First-principles data

When AuNi4Ho (No. 216) is calculated with r2SCAN, the permittivity at 633 nm (ε1) is -10 and the permittivity at 633 nm (ε2) is 25.
When LaCu$_4$Ga (No. 65) is calculated with r2SCAN, the permittivity at 633 nm (ε1) is -10 and the permittivity at 633 nm (ε2) is 9.9.
We ran r2SCAN on Mg3Ir3Zn2B (P-62m) and found that its permittivity at 633 nm (ε1) is 8.7 and its permittivity at 633 nm (ε2) is 17.
When La$_2$GaBi$_4$ (No. 115) is calculated with r2SCAN+rVV10, the permittivity at 633 nm (ε1) is 3.3 and the permittivity at 633 nm (ε2) is 22.
We ran r2SCAN on CuAuAl (No. 40) and found that its permittivity at 633 nm (ε1) is -9.2 and its permittivity at 633 nm (ε2) is 17.
We ran r2SCAN on Y$_3$Pt$_4$Sn$_4$ (No. 71) and found that its permittivity at 633 nm (ε1) is 2.2 and its permittivity at 633 nm (ε2) is 14.
When Mg3In3Ga2 (C2/m) is calculated with r2SCAN, the permittivity at 633 nm (ε1) is -39 and the permittivity at 633 nm (ε2) is 19.
We ran r2SCAN on ScNb2Rh9 (P4/mmm) and found that its permittivity at 633 nm (ε1) is 1.0 and its permittivity at 633 nm (ε2) is 44.
When ScZr$_2$Ru$_4$Al (No. 166) is calculated with r2SCAN, the permittivity at 633 nm (ε1) is 11 and the permittivity at 633 nm (ε2) is 15.
We ran r2SCAN+rVV10 on La5RuTe4 (I4/m) and found that its permittivity at 633 nm (ε1) is 10 and its permittivity at 633 nm (ε2) is 5.4.
We ran r2SCAN on Sc4Hf4Zr (C2/m) and found that its permittivity at 633 nm (ε1) is 0.98 and its permittivity at 633 nm (ε2) is 22.
We ran r2SCAN on Sc$_3$HfAl$_8$ (No. 160) and found that its permittivity at 633 nm (ε1) is 0.37 and its permittivity at 633 nm (ε2) is 40.
We ran r2SCAN on TiNbNi6 (P-6m2) and found that its permittivity at 633 nm (ε1) is 14 and its permittivity at 633 nm (ε2) is 46.
When Rh3PrC (No. 221) is calculated with r2SCAN, the permittivity at 633 nm (ε1) is 15 and the permittivity at 633 nm (ε2) is 20.
We ran r2SCAN on HfPdGe (P-62m) and found that its permittivity at 633 nm (ε1) is 8.8 and its permittivity at 633 nm (ε2) is 16.